DFT results

Formula, Symmetry, Case, Method, Result
Ir1 Sc1 Sn1, F-43m, -, rev-vdW-DF2, DOS within ~0.2 eV of EF 1.172 states/eV per atom; average Fermi velocity 3.138 10⁵ m/s; polycrystalline shear modulus in the Voigt-Reuss-Hill approximation 35.73 GPa; VRH Young's modulus 97.67 GPa; elastic stiffness coefficient c11 182.0 GPa; elastic stiffness coefficient c12 92.46 GPa
Ru2Sb3, R-3c, -, DFT (LDA), DOS within ~0.2 eV of EF 0.646 states/eV per atom
Ni2AuCd, P4/mmm, -, HSEsol+SOC, DOS within ~0.2 eV of EF 0.334 states/eV per atom; average Fermi velocity 6.386 10⁵ m/s
Gd2 In1 O2, I4/mmm, -, DFT (PBEsol), DOS within ~0.2 eV of EF 0.686 states/eV per atom; spin polarization near the Fermi level -15.74 %; largest atomic spin magnetic moment 6.765 μB
Ag1 Cu6 Ni1, Pmm2, (010) in-plane biaxial strain of -1%, hybrid DFT (HSE06), DOS within ~0.2 eV of EF 0.282 states/eV per atom; elastic strain energy 2.053 meV/atom; mean biaxial stress (tension positive) -2.751 GPa
Co1 Mo1, P4/mmm, -, hybrid DFT (HSE06), DOS within ~0.2 eV of EF 0.399 states/eV per atom; average Fermi velocity 8.610 10⁵ m/s
Ti2ZnO, Cmcm, "(001) surface, 10.3 Å film", v2-sregTM, DOS within ~0.2 eV of EF 0.673 states/eV per atom
1T-VSeS, P3m1, -, rev-vdW-DF2, DOS within ~0.2 eV of EF 0.826 states/eV per atom; average Fermi velocity 2.769 10⁵ m/s; polycrystalline shear modulus in the Voigt-Reuss-Hill approximation 33.60 GPa; VRH Young's modulus 81.49 GPa; elastic stiffness coefficient c11 162.4 GPa; elastic stiffness coefficient c12 30.32 GPa